DFT results

[r²SCAN+rVV10] NaYZnSe3 (P21/m): formation energy from the elements = -1.5 eV atom⁻¹
[r²SCAN+SOC] Sn3Si4C3 (R3m): formation energy from the elements = 0.6 eV atom⁻¹
[r²SCAN+rVV10] SrBi2Se4 (R-3m): formation energy from the elements = -1.0 eV atom⁻¹
[r²SCAN+rVV10] Ba8Bi3PI4 (R-3m): formation energy from the elements = -1.6 eV atom⁻¹
[r²SCAN] TaPtZn (P-62m): formation energy from the elements = -0.5 eV atom⁻¹
[optPBE-vdW] BaCaAg (Cmcm) (remark: doubtful: it includes the strain energy of another functional's geometry): formation energy from the elements = -0.2 eV atom⁻¹
[r²SCAN] Mg4Rh3Cu (I4/mmm): formation energy from the elements = -0.4 eV atom⁻¹
[r²SCAN+rVV10] SrNiBN (P4/nmm): formation energy from the elements = -0.9 eV atom⁻¹